## Ga2S3 (R-3c)
r²SCAN results
conventional cell volume (hexagonal axes, Z = 6): 545.4 Å³
volume per atom: 18.18 Å³

## Sc3GeS2 (Immm)
GGA-PBEsol results
unit-cell volume: 217.5 Å³
number of formula units Z: 2
volume per atom: 18.13 Å³

## In3NPAs (Cm)
PET-MAD-S 1.6 (machine-learned potential) results
unit cell volume (Z = 2): 270.8 Å³

## La5AuSn2 (Pbam)
GGA-PBEsol results
unit cell volume (Z = 2): 503.1 Å³
volume per atom: 31.44 Å³

## Lu4Te3S3 (Pm)
vdW-DF2 results
unit cell volume (10 atoms): 314.0 Å³
volume per atom: 31.40 Å³

## K2FeF5 (C2/m)
r²SCAN+U results
unit-cell volume (Z = 4): 476.5 Å³

## rock-salt HfN (Fm-3m)
LDA results
conventional cell volume (8 atoms): 88.95 Å³

## NaLuS2 (C2/m)
r²SCAN results
cell volume (24 atoms): 508.3 Å³
volume per atom: 21.18 Å³

## rhombohedral AgSbTe2
PET-OMat-S (machine-learned potential) results
unit-cell volume (hexagonal axes, 12 atoms): 343.5 Å³
volume per atom: 28.63 Å³

## YSc4InN6 (P-3m1)
LDA results
unit-cell volume: 138.6 Å³
number of formula units Z: 1

## Cd4STe3 (R3m)
r²SCAN results
cell volume V (hexagonal axes): 783.8 Å³
number of formula units Z: 3
volume per atom: 32.66 Å³

## ScMnB3C (Pbam)
GGA-PBE results
unit cell volume: 201.6 Å³
number of formula units Z: 4

## body-centered cubic Mo
GGA-PBEsol results
unit-cell volume: 30.71 Å³
number of atoms in the cell: 2
volume per atom: 15.36 Å³

## TiNiCuIn (F-43m)
LAK results
volume of the conventional unit cell (Z = 4): 242.4 Å³

## Pd2Ag (I4/mmm)
r²SCAN results
conventional cell volume (Z = 2): 93.84 Å³

## CdHgZn2TeSe3 (Cm)
Stillinger-Weber (force field) results
unit cell volume (16 atoms): 427.0 Å³